With r2SCAN, we obtain for Sr8Ga2P in C2/m an E_hull of 61 meV atom⁻¹, an E_coh per atom of 2.55 eV/atom and a mass density of 3.03 g/cm³.